We ran r²SCAN on the 121Sb Mössbauer resonance in CuNiMn2Sb2 (R3m, No. 160) and found that its mean isomer shift against InSb is 1.55 mm/s.